Simulation summary

Compound	Space group	Theory	Electrons outside the atoms per formula unit
Sc5Sb3	Pnma	r2SCAN meta-GGA	0.28
BiBa2	P4/nmm	r2SCAN+rVV10	0.17